{"formula": "Pd(001)/GaAs(001) interface with Mg on the Ga site", "case": "0.78×10¹⁴ per cm²", "xc": "DFT-r2SCAN", "remark": "the reference site may not be converged; an idealized interface; this method failed its lab check on Si and Ge", "bulk-to-interface segregation energy ΔE_seg (GaAs bulk reference) [eV]": -0.45}
{"formula": "N in place of Si at the interface of PtSi(001) on Si(001)", "case": "0.84×10¹⁴ per cm²", "xc": "DFT-HSE06", "remark": "another sort of site lies lower; the reference site may not be converged; this method puts another site lower; an idealized interface; the same calculation in r2SCAN failed its lab check", "bulk-to-interface segregation energy ΔE_seg (PtSi bulk reference) [eV]": -2.70}
{"formula": "C49-TiSi2(010)/Si0.5Ge0.5(001) interface with S substituted for Ge or Si", "case": "1.62×10¹⁴ per cm²", "xc": "DFT-r2SCAN", "remark": "a nearly equal site gives another shift; a lone dopant may differ; an idealized interface; this method failed its lab check", "bulk-to-interface segregation energy ΔE_seg (Si0.5Ge0.5 bulk reference) [eV]": -3.15, "segregation energy from bulk C49-TiSi2 [eV]": -2.52, "ΔE_part = E_bulk(C49-TiSi2) − E_bulk(Si0.5Ge0.5) [eV]": -0.64, "electron barrier change due to interface doping, ΦBn(doped) − ΦBn(clean) [eV]": -0.05}
{"formula": "MoSi2(001)/Si(110) contact with Sn dopant atoms on interfacial Si sites", "case": "1.59×10¹⁴ per cm²", "xc": "DFT-r2SCAN", "remark": "the contact is strongly strained; an idealized interface; this method failed its lab check", "E(impurity at interface) − E(impurity in bulk Si) [eV]": -0.58, "bulk-to-interface segregation energy ΔE_seg (MoSi2 bulk reference) [eV]": -1.83, "partitioning energy (bulk MoSi2 minus bulk Si) [eV]": 1.25}
{"formula": "Mg_Ga at the Pt(001)/GaN(0001) interface", "case": "1.42×10¹⁴ per cm²", "xc": "DFT-r2SCAN", "remark": "the reference site may not be converged; a lone dopant may differ; an idealized interface; this method failed its lab check on Si and Ge", "bulk-to-interface segregation energy ΔE_seg (GaN bulk reference) [eV]": -0.71}
{"formula": "B-for-Si substitution at the graded interface of SiO2 with (001)-oriented Si", "case": "1.69×10¹⁴ per cm²", "xc": "DFT-r2SCAN", "remark": "a nearly equal site gives another shift; an idealized interface; this method failed its lab check", "E(impurity at interface) − E(impurity in bulk Si) [eV]": -0.07}
{"formula": "Si0.75Ge0.25/Si(001) heterojunction with H incorporated interstitially at the interface", "case": "1.69×10¹⁴ per cm²", "xc": "DFT-HSE06", "remark": "the alloy is an ordered stand-in", "E(impurity at interface) − E(impurity in bulk Si) [eV]": -0.02, "bulk-to-interface segregation energy ΔE_seg (Si0.75Ge0.25 bulk reference) [eV]": -0.02, "partitioning energy (bulk Si0.75Ge0.25 minus bulk Si) [eV]": 0.00}
{"formula": "H interstitial at the NiSi/Si interface with NiSi(101) ∥ Si(111)", "case": "1.95×10¹⁴ per cm²", "xc": "DFT-r2SCAN", "remark": "an idealized interface; this method failed its lab check", "E(impurity at interface) − E(impurity in bulk Si) [eV]": -1.69, "bulk-to-interface segregation energy ΔE_seg (NiSi bulk reference) [eV]": -1.02, "partitioning energy (bulk NiSi minus bulk Si) [eV]": -0.67, "electron barrier change due to interface doping, ΦBn(doped) − ΦBn(clean) [eV]": 0.24}
{"formula": "Si-site S at the interface of TiSi2(111) (C54 structure) with silicon (001)", "case": "0.56×10¹⁴ per cm²", "xc": "DFT-r2SCAN", "remark": "an idealized interface; this method failed its lab check", "E(impurity at interface) − E(impurity in bulk Si) [eV]": -2.34, "dopant segregation energy, C54 TiSi2 bulk to interface [eV]": -0.57, "electron barrier change due to interface doping, ΦBn(doped) − ΦBn(clean) [eV]": 0.01}
{"formula": "Pt in place of Au at the interface of Au(001) on β-Ga2O3(100)", "case": "0.71×10¹⁴ per cm²", "xc": "DFT-r2SCAN", "remark": "an idealized interface; this method failed its lab check on Si and Ge", "E(impurity at interface) − E(impurity in bulk Au) [eV]": 0.06, "electron barrier change due to interface doping, ΦBn(doped) − ΦBn(clean) [eV]": 0.02}
{"formula": "AlN/GaN(0001) heterostructure with an interfacial N atom replaced by O", "case": "2.85×10¹⁴ per cm²", "xc": "DFT-r2SCAN", "bulk-to-interface segregation energy ΔE_seg (GaN bulk reference) [eV]": 0.14, "bulk-to-interface segregation energy ΔE_seg (AlN bulk reference) [eV]": -0.46, "partition energy in AlN relative to GaN [eV]": 0.61}
{"formula": "NiSi0.5Ge0.5(010)//Si0.5Ge0.5(001) interface, Pt on Ni site", "case": "1.62×10¹⁴ per cm²", "xc": "DFT-HSE06", "remark": "an idealized interface; the same calculation in r2SCAN failed its lab check", "bulk-to-interface segregation energy ΔE_seg (NiSi0.5Ge0.5 bulk reference) [eV]": -0.38, "electron barrier change due to interface doping, ΦBn(doped) − ΦBn(clean) [eV]": -0.02}
{"formula": "P-for-Si substitution at the interface of an Ti(0001) film on 4H-SiC(0001)", "case": "3.05×10¹⁴ per cm²", "xc": "DFT-HSE06", "remark": "the reference site may not be converged; a lone dopant may differ; an idealized interface; the same calculation in r2SCAN failed its lab check on Si and Ge", "energy change on moving the dopant from bulk 4H-SiC to the interface [eV]": -1.59}